At the LDA level, MgCd2Te3 (space group Cc, no. 9) (under uniaxial strain of +1% in the [010] direction) shows a harmonic mean of the directional hole effective masses of 0.225 mₑ.
At the r²SCAN level, a sheet of BiSbTe2Se shows a harmonic mean of the directional hole effective masses of 0.419 mₑ and a mixing energy relative to isostructural BiSbTe3 and BiSbSe3 sheets of 17.80 meV per atom.
According to r²SCAN, ordered Ba0.5Sr0.25Ca0.25Se0.5S0.5 (space group P2/m, no. 10) has a harmonic mean of the directional hole effective masses of 0.571 mₑ and a mixing energy relative to Ba2SrCaSe4 and Ba2SrCaS4 in the P2/m structure of 8.076 meV per atom.
According to r²SCAN, NaAu3ZrSe4 (space group P-43m, no. 215) has a harmonic mean of the directional hole effective masses of 0.447 mₑ.
At the GGA-PBEsol level, ordered Cd0.25Hg0.25Zn0.5S (space group I-42m, no. 121) shows a harmonic mean of the directional hole effective masses of 0.251 mₑ.
According to GLLB-SC, ordered Hg0.375Cd0.625S0.875Se0.125 (space group P3m1, no. 156) has a harmonic mean of the directional hole effective masses of 0.289 mₑ.
According to BEEF-vdW, PbZn3Se3Te (space group P3m1) has a harmonic mean of the directional hole effective masses of 0.389 mₑ, an elastic stiffness constant C11 of 67.77 GPa, an elastic stiffness constant C12 of 27.50 GPa, an elastic stiffness constant C13 of 19.82 GPa and an elastic stiffness constant C33 of 68.65 GPa.
At the LAK level, SnO (space group Pca21, no. 29) shows a harmonic mean of the directional hole effective masses of 0.846 mₑ and a median energy of optical excitations of 4.655 eV.
At the HSE06 level, PbHgSeTe (space group Cm, no. 8) shows a harmonic mean of the directional hole effective masses of 0.240 mₑ.
According to TPSS, Mg3TeSe2 (space group Immm, no. 71) has a harmonic mean of the directional hole effective masses of 0.482 mₑ and a median energy of optical excitations of 5.166 eV.
According to GGA-PBEsol, cubic perovskite KMnCl3 ((111) in-plane biaxial strain of -3%, no out-of-plane cell relaxation) (remark: doubtful) has a harmonic mean of the directional hole effective masses of 0.902 mₑ.
According to GGA-PBEsol, NaAg2AlCl6 (space group R3, no. 146) ((10-10) in-plane biaxial strain of +2.4%, no out-of-plane cell relaxation) has a harmonic mean of the directional hole effective masses of 3.604 mₑ, a total energy per atom referenced to zero strain of 3.721 meV per atom and a half-trace of the in-plane stress tensor (compression negative) of 1.533 GPa.